Ir<sub>3</sub>MgSc<sub>2</sub> (Cmmm) / DFT (r2SCAN) / magnetic moment: 0.00 μB per formula unit